## cubic La4MgSn12 in Im-3m, no. 229
r²SCAN results
imaginary part of the dielectric constant due to interband transitions at 0.5 eV: 208
imaginary part of the dielectric constant due to interband transitions at 0.75 eV: 86
imaginary part of the dielectric constant due to interband transitions at 1 eV: 50
imaginary part of the dielectric constant due to interband transitions at 1.25 eV: 40
imaginary part of the dielectric constant due to interband transitions at 1.5 eV: 28
imaginary part of the dielectric constant due to interband transitions at 2 eV: 21

## Ag5VS4F2 in Amm2
HSE results
ε_inf: 7.55
refractive index n: 2.75
birefringence: 0.416
reflectivity below the band gap: 0.217
electronic polarizability: 37.5 Å³ per formula unit

## MgZnSn2 in P4/mmm
r²SCAN results
density of states at the Fermi energy including spin-orbit interaction: 0.38 per eV per atom

## ilmenite LiNbO3, O self-interstitial
r2SCAN with HSE06 band edges results
number of unpaired spins in charge state +4: 0.00
number of unpaired spins in charge state +3: 1
number of unpaired spins in charge state +2: 0.00
number of unpaired spins in charge state +1: 1
number of unpaired spins in charge state 0: 0.00
number of unpaired spins in charge state -2: 0.00

## cubic ordered ZnS0.25Te0.75 in P-43m, no. 215
GGA-PBEsol results
remark: doubtful
m_e*: 0.10 m0

## cubic Sr2Ir2O7 in Fd-3m, no. 227, neutral vacancy on the O sublattice, O-rich chemical potentials
r²SCAN results
ΔE_f: 0.2 eV

## Mo in Im-3m, -2.25% biaxial strain in the (111) plane, other dimensions held
AM05 results
DOS near E_F (about ±0.2 eV): 0.596 states/eV per atom
mean carrier speed at the Fermi energy: 8.409 10⁵ m/s
elastic strain energy: 32.78 meV/atom
half-trace of the in-plane stress tensor (compression negative): -16.26 GPa

## a-HfO2–La2O3–Al2O3–BaO (51.4 mol% HfO2, 21.5 mol% La2O3, 17.4 mol% Al2O3, 9.7 mol% BaO)
r2SCAN+rVV10 results
remark: a learned potential made the glass
Cahill-Pohl lower limit to the thermal conductivity at 300 K: 0.83 W/m·K
high-temperature limit of the Cahill-Pohl minimum thermal conductivity: 0.91 W/m·K
longitudinal acoustic (LA) sound velocity v_LA: 4.70 km/s
shear wave velocity: 2.40 km/s

## WRh5Pt2 in I4/mmm
r²SCAN results
V_zz(W): -3.60 ×10²¹ V/m²
η_Q(W): 0.00

## tetragonal UOCl4(110) slab in I4/m, no. 87
r²SCAN results
surface ionisation potential from a semi-local functional: 8.38 eV
surface electron affinity at the semilocal level: 6.69 eV

## monoclinic Rb4P2Se9 in C2/c, no. 15
r2SCAN+rVV10 results
m_e*: 1.80 m0

## Sr2SiSe2S2 in P21/m
r2SCAN+rVV10 results
first-order pressure coefficient of the electronic gap: -68.4 meV/GPa
calculated hydrostatic deformation potential of the gap (dE_g/dlnV): 2.76 eV
bulk modulus: 40.4 GPa